r²SCAN with HSE06 band edges predicts that a fluorine-for-oxygen substitution (F_O) in layered perovskite La2Ti2O7 (P21, No. 4) (2a (0.4, 0.76, 0.06)) (remark: further charges may be stable) has a full width at half maximum of the emission band at 300 K for hole capture at charge 0 of 0.60 eV.

r²SCAN with HSE06 band edges predicts that Cl on O's site in Sr2PO3N (Pnma) (site 8d at 0.23 0.53 0.33) (remark: further charges may be stable) has a full width at half maximum of the emission band at 300 K for hole capture at charge -1 of 0.76 eV.

r²SCAN with HSE06 band edges gives a tantalum-for-titanium substitution (Ta_Ti) in RbTiO(PO4) (Pna21, No. 33) (4a (0.13, 0.5, 0.57)) (remark: further charges may be stable; Its formation energy is below zero at every Fermi level, so either the crystal takes up this defect in bulk, or a competing phase that would limit it isn't listed) a full width at half maximum of the emission band at 300 K for hole capture at charge 0 of 0.74 eV.

r²SCAN+rVV10 with HSE06 band edges gives selenium on the indium site (Se_In) in strontium indium selenide (SrIn2Se4) (Fddd, No. 70) (32h site at (0.09, 0.0, 0.95)) (remark: further charges may be stable) an emission linewidth at 300 K for electron capture by the 0 charge state of 0.50 eV.

r²SCAN with HSE06 band edges gives a chlorine-for-oxygen substitution (Cl_O) in LiNbO3-type LiTaO3 (remark: further charges may be stable) a full width at half maximum of the emission band at 300 K for hole capture at charge 0 of 0.67 eV.

r²SCAN with HSE06 band edges gives a fluorine-for-sulfur substitution (F_S) in calcium copper sulfide (CaCu2S2) (P-3m1, No. 164) a full width at half maximum of the emission band at 300 K for hole capture at charge -1 of 0.39 eV.

r²SCAN with HSE06 band edges predicts that a silicon-for-nitrogen substitution (Si_N) in Hf2N2S (Immm, No. 71) (remark: further charges may be stable) has an emission linewidth at 300 K for electron capture by the 0 charge state of 0.42 eV.

r²SCAN with HSE06 band edges gives Fe on Si's site in BaSiN2 (Cmce) an emission linewidth at 300 K for electron capture by the 0 charge state of 0.60 eV.

r²SCAN with HSE06 band edges gives a chlorine-for-oxygen substitution (Cl_O) in huanzalaite (MgWO4) (on the 4g position, fractional coordinates 0.28, 0.39, 0.06) (remark: further charges may be stable) a full width at half maximum of the emission band at 300 K for hole capture at charge 0 of 0.65 eV.

r²SCAN with HSE06 band edges gives strontium on the magnesium site (Sr_Mg) in SrMg3SiN4 (I41/a, No. 88) (Wyck. 16f, x/a = 0.03, y/b = 0.4, z/c = 0.06) an emission linewidth at 300 K for electron capture by the +1 charge state of 0.60 eV.

r²SCAN with HSE06 band edges gives hafnium on the calcium site (Hf_Ca) in strontium calcium hafnium oxide (Sr3CaHf4O12) (Pm, No. 6) a full width at half maximum of the emission band at 300 K for hole capture at charge +1 of 0.69 eV.

r²SCAN with HSE06 band edges gives an oxygen vacancy (V_O) in MgCoBO4 (Pnma, No. 62) (4c (0.05, 0.25, 0.74)) a full width at half maximum of the emission band at 300 K for hole capture at charge 0 of 0.54 eV.

r²SCAN with HSE06 band edges predicts that an oxygen-for-arsenic substitution (O_As) in BeZnGe2As4 (I-4, No. 82) has an emission linewidth at 300 K for electron capture by the 0 charge state of 0.37 eV.

r²SCAN with HSE06 band edges gives fluorine on the oxygen site (F_O) in Ba2WO3F4 (Cc, No. 9) (4a (0.06, 0.41, 0.18)) a full width at half maximum of the emission band at 300 K for hole capture at charge 0 of 0.75 eV.

r²SCAN with HSE06 band edges predicts that a magnesium-for-scandium substitution (Mg_Sc) in CaFe2O4-type SrSc2O4 (4c (0.07, 0.25, 0.39)) has an emission linewidth at 300 K for electron capture by the 0 charge state of 0.70 eV.

r²SCAN with HSE06 band edges gives Er on Pd's site in Ta2Pd3Se8 (Pbam) (site 4g at 0.14 0.28 0) a full width at half maximum of the emission band at 300 K for hole capture at charge 0 of 0.24 eV.